DFT (r2SCAN) predicts that LiBC (P63/mmc) has a lowest exciton binding energy including phonon screening of 0.0093 eV, a ground-state exciton radius with lattice screening of 50.9 Å, a fraction of the lowest exciton's binding energy lost to lattice screening of 54 % and a ħω_ph at 90% of cumulative ionic screening of 158 meV.